Calculated properties

Compound & Symmetry & Functional & Result \\
\hline
monoclinic MoBiNa$_{2}$F$_{8}$ & P2/m, no. 10 & r²SCAN+U & electron mass (at 9° from a) 0.66 m_e; electron mass (at 9° from the normal to the ab plane) 0.99 m_e; electron mass (along b) 1.1 m_e \\
triclinic AuSeO$_{4}$ & P$\bar{1}$, no. 2 & r²SCAN+rVV10 & electron mass (at 27° from [1−11]) 1.2 m_e; electron mass (at 10° from [10−1]) 4.5 m_e; electron mass (at 16° from the normal to the ac plane) 42 m_e \\
trigonal VScCsBr$_{6}$ & P312, no. 149 & r²SCAN+U+rVV10 & electron mass (in the ab plane) 15 m_e; electron mass (along c) 33 m_e \\
Gd2Cu(SeO3)4 & P21/c & DFT-r2SCAN & electron mass (along c) 3.9 m_e; electron mass (along b) 6.1 m_e \\